DFT results

According to HSE06, Ca1 Cl4 K1 Rb1 (I4mm, #107) has a computed band gap E_g of 6.21 eV.
According to HSE03, Lu2 O5 Ti1(001) surface (Cmcm, #63) (5.1 Å thin film) has a VBM depth below vacuum of 5.03 eV.
At the r2SCAN+rVV10 level, rock-salt NbN(100) deposited on hexagonal GaN(10-10) (remark: this method failed a lab check: work of separation) shows a work of separation of 1.86 J m-2.
According to r2SCAN+rVV10, Ag2 Al1 In1 Se4(101) surface (I-4, #82) (Ag termination above Se and Ag, from the bulk band edges) has an E_vac − E_CBM of 4.70 eV.
According to r2SCAN+rVV10, C₃H₇NO₄ (Pna2₁, #33) has a ΔE_hull of 410 meV/atom, a cohesive energy of 4.16 eV/atom and a crystallographic density D_x of 1.55 g/cm3.
At the r2SCAN+rVV10 level, H1 Po1 Rb1 (Amm2, #38) shows a solar absorptance of an opaque sample of 61 %, a width of the hyperbolic region of 3.35 eV and an average interband ε₂ between 800 and 2500 nm of 0.06.
According to r2SCAN, Nb11 Ta1 (Immm, #71) has a DOS at E_F with SOC of 1.35 per eV per atom and a cohesion energy calculated with SO coupling of 6.45 eV/atom.
At the r2SCAN level, CmSbO₄ (P2₁/c, #14) shows an electron effective mass m* of 0.45 m₀.
According to PBEsol, the Au_P (q = 0) defect in Au2 Ba6 P1 Pt1 (R3, #146) (40-atom supercell) has a D(E) averaged from about 0.4 eV below to about 0.4 eV above E_F of 0.712 states/eV per atom.
At the r2SCAN level, Ag1 Sr3 (Pnma, #62) shows a volume of 43.0 Å3/atom.
According to r2SCAN, Cr2 Ge1 S6 V1 (R3, #146) has a germanium electric field gradient (V_zz) of 1.08 ×10²¹ V/m², a η_Q(Ge) of 0.61, an unsigned quadrupole coupling constant (QCC) of Ge of 5.13 MHz, a highest nuclear quadrupole resonance frequency of germanium of 0.828 MHz, a vanadium electric field gradient (V_zz) of 0.69 ×10²¹ V/m² and a η_Q(V) of 0.59.
According to r2SCAN+U+rVV10, Br4 Cs1 Mn1 Rb1 (P2₁/m, #11) has a magnetization M of 0.00 μB/atom.